Calculated properties

LiCaN in P4$_2$/mmc by r2SCAN meta-GGA => unit-cell volume 92.59 Å³, number of formula units Z 2
B2 osmium monosilicide by PET-OMAD-S (machine-learned potential) => unit cell volume 25.27 Å³, number of atoms in the cell 2
Zn$_4$GaGe in Pmmm by PET-OMat-S (machine-learned potential) (remark: doubtful: it relaxed to a cell whose proportions differ from the given one's by over 8%) => conventional cell volume (6 atoms) 102.4 Å³, volume per atom 17.07 Å³
brannerite (UTi$_2$O$_6$) by r2SCAN+U => volume of the unit cell 226.4 Å³, number of formula units Z 2
CuF in F-43m by r2SCAN-L => unit cell volume (Z = 4) 110.0 Å³
SrBi$_3$ in Pm$\bar{3}$m by r2SCAN meta-GGA => unit-cell volume (4 atoms) 129.0 Å³, volume per atom 32.25 Å³
Zr3Ti2CuBi3 in P63/mcm by r2SCAN+rVV10 => unit cell volume 368.3 Å³, number of formula units Z 2, volume per atom 20.46 Å³
BaV$_3$O$_6$ in R3m by PBE+U => volume of the conventional unit cell (hexagonal axes, 30 atoms) 344.4 Å³, volume per atom 11.48 Å³
lutetium stannate (Lu$_2$Sn$_2$O$_7$) in Fd$\bar{3}$m by HSE06 hybrid DFT => volume of the conventional unit cell 1093 Å³, number of formula units Z 8, volume per atom 12.42 Å³
In2PAs in P-4m2 by revPBE => volume of the unit cell (4 atoms) 113.9 Å³
PdSe2 in Pa-3 by HSE06 hybrid DFT => unit cell volume 239.1 Å³, number of formula units Z 4
InB$_2$N$_3$ in Amm2 by rev-vdW-DF2 => unit cell volume 258.9 Å³, number of formula units Z 4
Be$_2$CON$_2$ in Pmn2$_1$ by r2SCAN+rVV10 => unit cell volume (Z = 12) 517.0 Å³
Zr$_6$AlSnC$_2$ in Fm$\bar{3}$m by r2SCAN meta-GGA => conventional cell volume 748.0 Å³, number of formula units Z 4
Ba3SrTa2Se9 in P-3m1 by MACE-MPA-0 (machine-learned potential) => conventional cell volume (15 atoms) 477.3 Å³
InAl2AsSb2 in Cm by DFT-LDA => cell volume (12 atoms) 337.7 Å³
BeZn$_2$Te$_2$Se in Cm by GGA-PBEsol => conventional cell volume (Z = 4) 578.4 Å³
ZrNb$_3$O$_8$ in Cm by GGA-PBE => unit cell volume (Z = 2) 340.1 Å³
Cu$_2$TaNbO$_6$ in R32 by DFT-LDA => cell volume V (hexagonal axes) 641.3 Å³, number of atoms in the cell 60, volume per atom 10.69 Å³
Zr$_2$AlN in C2/m by SevenNet-0 (machine-learned potential) => volume of the unit cell 133.6 Å³, number of formula units Z 2
BaB2SnO6 in R-3 by r2SCAN+SOC => volume of the unit cell (hexagonal axes, 30 atoms) 387.5 Å³
SrAgTeF in P4/nmm by r2SCAN+rVV10 => conventional cell volume (8 atoms) 178.2 Å³
Y$_2$AlN$_3$ in Immm by PET-OMat-S+D3(BJ) (machine-learned potential) => conventional cell volume 150.5 Å³, number of formula units Z 2
dimolybdenum carbide (Mo$_2$C) in R$\bar{3}$m by GGA-PBEsol => volume of the conventional unit cell (hexagonal axes, 9 atoms) 109.3 Å³